Calculated properties

Formula  Space group  Theory  Result
rubidium thorium telluride (Rb2Th2Te5)  Cmce  r2SCAN+rVV10  volume of the conventional unit cell (Z = 4) 1336 Å³
Ga3AlAsBi3  Pmm2  r2SCAN  volume of the unit cell 236.4 Å³; number of formula units Z 1
intermetallic Li2PdGa  F-43m  PET-MAD-S 1.6 (machine-learned potential)  cell volume (Z = 4) 220.8 Å³
intermetallic LaPt2Ga2  P4/nmm  r2SCAN  unit cell volume (Z = 2) 195.2 Å³; volume per atom 19.52 Å³
barium plutonium oxide (Ba4Pu3O10)  C2/m  r2SCAN+U  unit cell volume 607.2 Å³; number of formula units Z 2
HfZrSe2H4  Pm  r2SCAN  unit-cell volume 97.26 Å³; number of formula units Z 1
μ-phase Fe6Ta7  -  EAM (force field)  volume of the unit cell (hexagonal axes, 39 atoms) 563.5 Å³
Cd4SSe2Te  Amm2  PBEsol  unit-cell volume 456.1 Å³; number of atoms in the cell 16; volume per atom 28.50 Å³
ordered Zr0.5Hf0.5S2  P4/mmm  SevenNet-0 (machine-learned potential)  unit cell volume 121.9 Å³; number of atoms in the cell 6; volume per atom 20.31 Å³
cesium silver zirconium selenide (Cs2Ag2ZrSe4)  P42/mcm  r2SCAN+rVV10  cell volume 562.5 Å³; number of formula units Z 2
calcium cobalt silicide (Ca3Co4Si4)  I-43m  r2SCAN  volume of the conventional unit cell 355.7 Å³; number of atoms in the cell 22
Sc2NiAl  Pmm2  r2SCAN  unit cell volume 70.90 Å³; number of atoms in the cell 4
lithium indium aluminum chloride (LiIn2AlCl6)  Fm-3m  PBEsol  cell volume V 895.9 Å³; number of atoms in the cell 40
Cs2KCoH6  Fm-3m  LDA  unit cell volume 591.7 Å³; number of atoms in the cell 40; volume per atom 14.79 Å³
gold gallium selenide (AuGaSe2)  P42/m  r2SCAN  unit cell volume 246.2 Å³; number of formula units Z 2
LiCu2BP2O10H2  C2/c  r2SCAN  unit-cell volume (72 atoms) 696.2 Å³; volume per atom 9.670 Å³
SrZr2O5  Pnma  HSE06  unit-cell volume 476.2 Å³; number of atoms in the cell 32; volume per atom 14.88 Å³
TaIrGa  P-6m2  r2SCAN  cell volume (Z = 1) 45.99 Å³
β-AlLi  Fd-3m  rSCAN  cell volume V (Z = 8) 255.5 Å³
Ta2Hf3Mg2N8H2  Fmmm  r2SCAN  unit cell volume (Z = 4) 690.2 Å³
Mn2GeIrO6  R3  r2SCAN+U  unit cell volume (hexagonal axes) 323.4 Å³; number of atoms in the cell 30
intermetallic LuCo  R-3m  PET-OMat-S (machine-learned potential)  unit cell volume (hexagonal axes, 6 atoms) 110.7 Å³
silver bismuth oxide (Ag2BiO4)  I41/a  SevenNet-0 (machine-learned potential)  conventional cell volume (28 atoms) 380.4 Å³
calcium vanadium sulfide (CaV2S4)  Pnma  r2SCAN  volume of the conventional unit cell 512.0 Å³; number of formula units Z 4
osmium oxide (OsO2)  Pa-3  PBEsol  cell volume (12 atoms) 116.1 Å³
Cu2Mn2SbP  P4mm  r2SCAN  volume of the conventional unit cell 102.7 Å³; number of formula units Z 1; volume per atom 17.11 Å³
H3S2  P1  rev-vdW-DF2  unit-cell volume (Z = 2) 148.1 Å³; volume per atom 14.81 Å³
In3As2P  Cmc21  PET-OMat-S+D3(BJ) (machine-learned potential)  unit cell volume (Z = 4) 660.8 Å³; volume per atom 27.54 Å³
FrRb3Te2  P-4m2  HSE03  cell volume V (6 atoms) 331.2 Å³
Hg4SSe3  P3m1  Stillinger-Weber (force field)  unit-cell volume 218.7 Å³; number of formula units Z 1; volume per atom 27.34 Å³
10H-PbI2  P3m1  r2SCAN+rVV10  cell volume V (Z = 5) 635.5 Å³
lanthanum manganese titanium oxide (LaMn3Ti4O12)  Im-3  r2SCAN+U  unit cell volume 437.2 Å³; number of atoms in the cell 40